Calculated properties

| Formula | Space group | Case | Functional | Remark | Result |
|---|---|---|---|---|---|
| orthorhombic dipotassium sulfide (K2S) | Pnma | - | DFT (PBEsol) | - | frequency of the lowest Γ-point optical mode (negative values denote imaginary frequencies) 42.88 cm⁻¹; mean clamped-ion dielectric constant 3.510; long-wavelength index of refraction (isotropic average) 1.874 |
| hexagonal titanium (Ti) | P6/mmm | ε_[0001] = +0.75%, uniaxial | MEAM (force field) | - | frequency of the lowest Γ-point optical mode (negative values denote imaginary frequencies) 76.22 cm⁻¹ |
| Ruddlesden-Popper Fe2Sr3O6 | I4/mmm | - | DFT (PBEsol) | not the ground state | frequency of the lowest Γ-point optical mode (negative values denote imaginary frequencies) 88.06 cm⁻¹ |
| cubic zinc silicide (Zn2Si) | Fm-3m | +2% biaxial strain parallel to (001), zero out-of-plane strain | DFT (PBEsol) | - | frequency of the lowest Γ-point optical mode (negative values denote imaginary frequencies) 125.3 cm⁻¹ |